Crystal	Space group	Case	Functional	Result	expt.
Au$_{5}$BiF$_{8}$	C2/m	-	r²SCAN	density 9.786 g/cm³; mean distance to the nearest neighbour 2.111 Å; lattice constant a 8.325 Å; lattice constant b 7.579 Å; lattice constant c 7.969 Å; β of the conventional cell 114.7 °	-
Fe$_{2}$Pt	Fd$\bar{3}$m	$\mathrm{Vac_{Fe}}^{0}$, supercell size: 24 atoms	r²SCAN	mean outward shift of the defect site's first shell of neighbours -0.162 Å; largest shift of a host atom 0.190 Å	-
KSbO$_{2}$	C2/c	-	r²SCAN	strongest infrared line 274 cm-1; strongest infrared line's intensity 1161 km/mol; total infrared intensity 2146 km/mol; highest polar longitudinal frequency 657 cm-1	-
SrLaTcN4	P21/m	-	r²SCAN	quadrupole coupling size (La) 63.7 MHz; highest NQR line (La) 12.2 MHz; field gradient Vzz (Tc) -6.30 ×10²¹ V/m²; field gradient's asymmetry (Tc) 0.04; quadrupole coupling size (Tc) 19.6 MHz; highest NQR line (Tc) 3.27 MHz	-
K2NpGeTe4	P2/m	-	r2SCAN+rVV10	electrons per atom (filled shells, K 3p) 6.0; band centre from the valence band top (filled shells, K 3p) -13.94 eV; electrons per atom (filled shells, Np 6d) 2.3; electrons per atom (filled shells, Np 5f) 4.0; band centre from the valence band top (filled shells, Np 5f) -1.09 eV; electrons per atom (filled shells, Ge 4s) 1.9	-
CsTlTcF6	P42nm	-	r²SCAN	energy above hull 59 meV/atom; cohesive energy 4.14 eV/atom; density 4.57 g/cm³; formation energy with spin-orbit coupling -2.528 eV/atom	-
C15 CaPd$_{2}$(111) surface	Fd$\bar{3}$m	terminated by a half layer of Pd, with Ca beneath	r²SCAN	outer atoms move out from slab middle (Pd) -0.04 Å	-
akimotoite (MgSiO$_{3}$)	R$\bar{3}$	-	r2SCAN0	energy of formation -3.02 eV/atom	formation enthalpy = -1490 kJ/mol (ilmenite, 298 K)
ordered chalcopyrite ZnSnP$_{2}$	-	-	an optimally tuned hybrid (PBE-based, with a spin-orbit correction)	calculated excess of the least direct gap over the band gap, by the optimally tuned hybrid 0.00 eV	-
CdHgSe2	Cm	+0.75% biaxial strain in the (001) plane	PET-MAD-S 1.6+D3(BJ) (machine-learned potential)	lowest optical phonon at the zone centre (negative if imaginary) 18.45 cm⁻¹	-
Pb2HfZrO6	P1	-	LDA	mean electron mass 0.33 m_e	-
Al2SiO	I-42d	electrons	HSE06 + SOC	Seebeck coefficient at 300 K (doping 1e+18 per cm³) 21 μV/K; Seebeck coefficient at 300 K (doping 1e+19 per cm³) 16 μV/K; Seebeck coefficient at 300 K (doping 1e+20 per cm³) -36 μV/K	-